Simulation summary

| Formula | Symmetry | Method | Result |
|---|---|---|---|
| CoPtAsO6 | P-31c | r2SCAN+U | μ_Co 2.73 μ_B; μ_Pt 0.19 μ_B; μ_O 0.14 μ_B |
| orthorhombic In2CrPuO8 | Cmmm | r2SCAN | μ_Cr 1.65 μ_B; μ_Pu 2.26 μ_B |
| orthorhombic Ba2Pt2In | Immm | r2SCAN | μ_Pt 0.05 μ_B; μ_In 0.05 μ_B |
| orthorhombic FeNi5 | Amm2 | r2SCAN | μ_Fe 3.04 μ_B |
| tetragonal FeNi3Pt12 | P4/mmm | r2SCAN | μ_Fe 3.54 μ_B |
| monoclinic Li3ScTi2Se6 | C2/m | r2SCAN | μ_Sc 0.05 μ_B |
| tetragonal NaEuCr2O8 | I-4 | r2SCAN | μ_Eu 6.01 μ_B |
| rhombohedral Y2Co2Ni15 | R-3m | r2SCAN | μ_Y -0.12 μ_B; μ_Co 1.98 μ_B |
| monoclinic Fe2Ni6Cu | C2/m | r2SCAN | μ_Fe 3.11 μ_B; μ_Cu 0.04 μ_B |
| rhombohedral Rb4NaCe3O8 | R-3m | r2SCAN+U | μ_Ce 0.34 μ_B |
| trigonal Tl2NpBr6 | P-31m | r2SCAN+rVV10 | μ_Np 2.98 μ_B |
| rhombohedral CaNiPt2 | R-3m | r2SCAN | μ_Pt 0.03 μ_B |
| tetragonal La4Ge2As | I-42d | r2SCAN | μ_La 0.06 μ_B |
| monoclinic Li2Cu2PuS4 | C2/m | r2SCAN | μ_Cu -0.08 μ_B; μ_Pu 4.16 μ_B |
| FeRuIrAl | F-43m | r2SCAN | μ_Fe 3.32 μ_B; μ_Ru 0.53 μ_B; μ_Ir 0.38 μ_B |
| monoclinic Sr3Th2PuN6 | C2/m | r2SCAN | μ_Pu 3.73 μ_B |
| Co2Ni | Pnma | r2SCAN | μ_Ni 0.71 μ_B |
| hexagonal La2Co2Te | P63/mmc | r2SCAN | μ_La -0.17 μ_B; μ_Co 1.75 μ_B |
| orthorhombic MgNiSnO(PO4)2 | Pnma | r2SCAN+U | μ_Ni 1.73 μ_B |
| tetragonal LaRh2IrB | P4/mmm | r2SCAN | μ_Rh 0.18 μ_B; μ_Ir 0.09 μ_B |
| tetragonal MgVNi14 | P4/mmm | r2SCAN | μ_V -0.59 μ_B |
| Rh2CrGe | Fm-3m | r2SCAN | μ_Rh 0.42 μ_B; μ_Cr 3.04 μ_B |
| monoclinic NiRh6Zn | C2/m | r2SCAN | μ_Ni 0.92 μ_B |
| Eu2PdGe | Amm2 | r2SCAN | μ_Pd -0.08 μ_B; μ_Ge -0.07 μ_B |
| monoclinic RbEuPS4 | P21/m | r2SCAN+rVV10 | μ_Eu 6.83 μ_B |
| monoclinic Na2IrH2F8 | C2/m | r2SCAN | μ_Ir 0.51 μ_B |
| tetragonal YRh2Bi | P4/mmm | r2SCAN | μ_Rh 0.26 μ_B; μ_Bi 0.03 μ_B |
| GdBi3V4O16 | C222 | r2SCAN | μ_Gd 6.88 μ_B |
| tetragonal La2Y2Ag | I4/mmm | r2SCAN | μ_Y 0.30 μ_B |
| orthorhombic Na2NpCl5 | Cmcm | r2SCAN+rVV10 | μ_Np 3.65 μ_B |
| triclinic C28H22Cl2CuN6O2S2 | P-1 | r2SCAN+rVV10 | μ_Cu 0.60 μ_B; μ_Cl 0.10 μ_B |
| tetragonal Cs3Cr2Br7 | I4/mmm | r2SCAN+U+rVV10 | μ_Cr 3.68 μ_B |